DFT results

[PET-MAD-S 1.6 (machine-learned potential)] K2SiAs2 (Ibam): unit cell volume = 593.5 Å³, number of atoms in the cell = 20, volume per atom = 29.68 Å³
[PBEsol] RbVN2 (I-42d): unit cell volume = 269.1 Å³, number of atoms in the cell = 16
[r2SCAN] In3Sc10Te3 (P-62m): conventional cell volume = 370.6 Å³, number of atoms in the cell = 16
[r2SCAN] In6O (R-3m): unit cell volume (hexagonal axes, Z = 6) = 1287 Å³
[r2SCAN] 24R-SiC: unit cell volume (hexagonal axes, Z = 24) = 495.8 Å³
[r2SCAN] D019 Ti3In (P63/mmc): unit cell volume = 143.8 Å³, number of atoms in the cell = 8
[N12] SnAg7 (Fm-3m): volume of the conventional unit cell (32 atoms) = 568.8 Å³
[PET-MAD-S 1.6 (machine-learned potential)] GaSc3N4 (Pmmm): conventional cell volume (8 atoms) = 87.06 Å³